Simulation summary

According to r²SCAN+U, AsHMn<sub>2</sub>O<sub>5</sub> (Pnnm, #58) (at 300 kelvin) has a lattice thermal conductivity within one 100 nm grain (b) of 2.4 W/(m K). At the r²SCAN+rVV10 level, C<sub>4</sub>H<sub>4</sub>CdN<sub>10</sub> (Pbcn, #60) (at 300 kelvin) shows a lattice thermal conductivity within one 100 nm grain (a) of 1.4 W/(m K) and a lattice thermal conductivity within one 100 nm grain (c) of 2.0 W/(m K). At the r²SCAN+rVV10 level, Rb2S2 (P-62m) (at 300 K) shows a lattice thermal conductivity within one 100 nm grain (a) of 0.95 W/(m K), a lattice thermal conductivity within one 100 nm grain (b) of 0.95 W/(m K) and a lattice thermal conductivity within one 100 nm grain (c) of 0.81 W/(m K). According to r²SCAN+rVV10, Au<sub>2</sub>BaGeS<sub>2</sub>Se<sub>2</sub> (C2, #5) (at 300 kelvin) has a lattice thermal conductivity within one 100 nm grain (a) of 1.0 W/(m K), a lattice thermal conductivity within one 100 nm grain (b) of 0.43 W/(m K) and a lattice thermal conductivity within one 100 nm grain (c) of 1.4 W/(m K). According to DFT (r2SCAN), Al<sub>2</sub>CS (P-4m2, #115) (at 300 kelvin) has a lattice thermal conductivity within one 100 nm grain (a) of 46 W/(m K), a lattice thermal conductivity within one 100 nm grain (b) of 46 W/(m K) and a lattice thermal conductivity within one 100 nm grain (c) of 29 W/(m K). According to DFT (r2SCAN), barium indium oxide (BaIn<sub>2</sub>O<sub>4</sub>) (P2<sub>1</sub>/m, #11) (at 600 kelvin) has a lattice thermal conductivity within one 100 nm grain (a) of 3.1 W/(m K), a lattice thermal conductivity within one 100 nm grain (b) of 2.5 W/(m K) and a lattice thermal conductivity within one 100 nm grain (c) of 1.5 W/(m K). At the r²SCAN+rVV10 level, AgGeInSe<sub>4</sub> (I-4, #82) (at 600 kelvin) shows a lattice thermal conductivity within one 100 nm grain (a) of 0.79 W/(m K), a lattice thermal conductivity within one 100 nm grain (b) of 0.79 W/(m K) and a lattice thermal conductivity within one 100 nm grain (c) of 0.69 W/(m K). According to r²SCAN+U, ZnMn2GaO6 (P1) (at 300 K) has a lattice thermal conductivity within one 100 nm grain (a) of 5.5 W/(m K), a lattice thermal conductivity within one 100 nm grain (b) of 5.8 W/(m K) and a lattice thermal conductivity within one 100 nm grain (c) of 5.2 W/(m K). According to DFT (r2SCAN), Ca3InP3 (Pnma) (at 300 K) has a lattice thermal conductivity within one 100 nm grain (a) of 1.2 W/(m K), a lattice thermal conductivity within one 100 nm grain (b) of 2.5 W/(m K) and a lattice thermal conductivity within one 100 nm grain (c) of 1.3 W/(m K). According to DFT (r2SCAN), Zr2Ni2InBi (I-42d) (at 300 K) has a lattice thermal conductivity within one 100 nm grain (a) of 6.3 W/(m K), a lattice thermal conductivity within one 100 nm grain (b) of 6.3 W/(m K) and a lattice thermal conductivity within one 100 nm grain (c) of 4.7 W/(m K). At the DFT (r2SCAN) level, strontium calcium oxide (SrCa<sub>4</sub>O<sub>5</sub>) (C2/m, #12) (at 600 kelvin) shows a lattice thermal conductivity within one 100 nm grain (a) of 2.9 W/(m K), a lattice thermal conductivity within one 100 nm grain (b) of 3.7 W/(m K) and a lattice thermal conductivity within one 100 nm grain (c) of 2.6 W/(m K). According to DFT (r2SCAN), AgScCr2O8 (I-4m2) (at 300 K) has a lattice thermal conductivity within one 100 nm grain (a) of 1.6 W/(m K), a lattice thermal conductivity within one 100 nm grain (b) of 1.6 W/(m K) and a lattice thermal conductivity within one 100 nm grain (c) of 1.5 W/(m K).